Simulation summary

Calculations on Mg2Cd2S3Se (space group Pmm2) with AM05 yield a unit cell volume of 197.8 Å³ and a number of formula units Z of 1.

With r2SCAN+rVV10, we obtain for Ni2ZnGe (space group P4/mmm) a unit cell volume of 46.90 Å³, a number of atoms in the cell of 4 and a volume per atom of 11.73 Å³.

Calculations on Cu4Si (space group P2_13) with DFT-r2SCAN yield a unit cell volume (20 atoms) of 233.6 Å³ and a volume per atom of 11.68 Å³.

With HSE12s, we obtain for CaSc2Ir3 (space group P4/mmm) a unit cell volume of 104.4 Å³, a number of atoms in the cell of 6 and a volume per atom of 17.41 Å³.

Calculations on W2Co6Al3Cu (space group I4mm) with PET-OMat-S (machine-learned potential) yield a unit cell volume of 288.8 Å³, a number of formula units Z of 2 and a volume per atom of 12.03 Å³.

With DFT-PBEsol, we obtain for HgMg5S4Te2 (space group P3m1) a unit cell volume of 315.3 Å³, a number of formula units Z of 1 and a volume per atom of 26.28 Å³.

Calculations on rhombohedral bismuth(III) telluride with r2SCAN+D3(BJ) yield a unit cell volume (hexagonal axes) of 524.1 Å³ and a number of formula units Z of 3.

With DFT-PBEsol, we obtain for AlCuIrNb (space group F-43m) a unit cell volume (Z = 4) of 230.9 Å³.

Calculations on Hg5AuCu2 (space group I4/mmm) with MACE-MPA-0 (machine-learned potential) yield a unit cell volume of 314.1 Å³ and a number of formula units Z of 2.

Calculations on Al2CuPN4 (space group Pmn2_1) with DFT-r2SCAN yield a unit cell volume (16 atoms) of 160.5 Å³ and a volume per atom of 10.03 Å³.

Calculations on LaTaO4 (lanthanum tantalate) (space group P-4m2) with PW91 yield a unit cell volume (Z = 1) of 76.59 Å³ and a volume per atom of 12.77 Å³.

Calculations on Sn3Ge2Si3 (space group P3m1) with PET-OMat-S (machine-learned potential) yield a unit cell volume of 214.3 Å³, a number of atoms in the cell of 8 and a volume per atom of 26.79 Å³.

With r2SCAN-L, we obtain for Pt2Nb (space group Fd-3m) a unit cell volume of 403.2 Å³ and a number of atoms in the cell of 24.

With r2SCAN+rVV10, we obtain for Bi3CeK3Se8 (space group R-3m) a unit cell volume (hexagonal axes, 45 atoms) of 1428 Å³.

With DFT-PBEsol, we obtain for Sn2RbKS3 (space group R-3m) a unit cell volume (hexagonal axes, Z = 3) of 722.6 Å³.

Calculations on hcp metallic lead with DFT-PBE yield a unit cell volume of 63.78 Å³ and a number of atoms in the cell of 2.

Calculations on Sb2OS2 (antimony oxysulfide) (space group P4/nmm) with r2SCAN+D4 yield a unit cell volume of 199.5 Å³ and a number of formula units Z of 2.

Calculations on V2S (space group P4/nmm) with r2SCAN+D3(BJ) yield a unit cell volume of 82.88 Å³ and a number of formula units Z of 2.

With DFT-PBEsol, we obtain for Co2ZrSb (space group P6_3/mmc) a unit cell volume of 121.7 Å³ and a number of formula units Z of 2.

With DFT-r2SCAN, we obtain for GaAlB2As4 (space group P1) a unit cell volume of 291.2 Å³ and a number of formula units Z of 2.

Calculations on Heusler Rh2MnGe with SevenNet-0 (machine-learned potential) yield a unit cell volume of 225.7 Å³, a number of formula units Z of 4 and a volume per atom of 14.10 Å³.

With DFT-r2SCAN, we obtain for Pd9V2Sb (space group P4/mmm) a unit cell volume (Z = 1) of 181.9 Å³.

With optB88-vdW, we obtain for CaTiSiO5 (space group C2/c) a unit cell volume (Z = 4) of 371.8 Å³.

With DFT-PBEsol, we obtain for K3Br2I (space group P-6m2) a unit cell volume of 227.4 Å³ and a number of formula units Z of 1.

Calculations on C4SiGe5 (space group Cm) with GFN1-xTB (tight binding) yield a unit cell volume of 288.8 Å³ and a number of formula units Z of 2.

Calculations on CaBaH2O2At2 (space group Cm) with PET-MAD-S 1.6+D3(BJ) (machine-learned potential) yield a unit cell volume of 407.6 Å³ and a number of formula units Z of 2.

Calculations on LaInO3 (space group P63/mmc) with r2SCAN+SOC yield a unit cell volume of 157.0 Å³, a number of atoms in the cell of 10 and a volume per atom of 15.70 Å³.

With PET-OMat-S+D3(BJ) (machine-learned potential), we obtain for Al2Ga4Ag6Se5S7 (space group P1) a unit cell volume of 536.0 Å³ and a number of atoms in the cell of 24.

With r2SCAN+rVV10, we obtain for brannerite-type magnesium metavanadate (space group C2/m) a unit cell volume of 196.0 Å³ and a number of formula units Z of 2.

Calculations on CrB-type vanadium monoboride (space group Cmcm) with BLYP yield a unit cell volume (Z = 4) of 75.02 Å³.

Calculations on Al2CuPd (space group Fm-3m) with AM05 yield a unit cell volume of 215.5 Å³ and a number of atoms in the cell of 16.

With PET-OMat-S (machine-learned potential), we obtain for Pt7MnSi2 (space group I4/mmm) (remark: not the ground state) a unit cell volume of 311.1 Å³ and a number of atoms in the cell of 20.